Calculated properties

compound; symmetry; functional; 50 K vibrational entropy [J/(mol K)]; 100 K vibrational entropy [J/(mol K)]; 200 K vibrational entropy [J/(mol K)]; 298 K vibrational entropy [J/(mol K)]; 600 K vibrational entropy [J/(mol K)]; 1000 K vibrational entropy [J/(mol K)]
BaP15; P-1; r2SCAN+rVV10; 45; 125; 283; 410; 666; 864
Ti2Sn3O10; Cmm2; r²SCAN; 12; 54; 160; 258; 480; 662
Na3Sn2ClF6; R-3c; r²SCAN; 48; 132; 275; 377; 575; 726
NiPtHfO6; P42nm; r2SCAN+U; 12.6; 44.1; 114.3; 175.5; 310.5; 419.4
AgBiOSe; P4/nmm; r²SCAN; 31.6; 70.4; 124.8; 160.8; 228.0; 278.4
Ca4Bi2O; I4/mmm; r2SCAN+rVV10; 35.7; 96.6; 191.1; 254.1; 372.4; 460.6
LiSr2ReO6; I4/m; r²SCAN; 23; 70; 159; 230; 382; 503
CsEr2Ag3Te5; Cmcm; r2SCAN+rVV10; 117; 257; 432; 539; 728; 868